According to PBEsol, the hafnium lead silicide Hf10PbSi in C2/m, No. 12 has a cell volume (Z = 2) of 498.0 Å³ and a volume per atom of 20.75 Å³.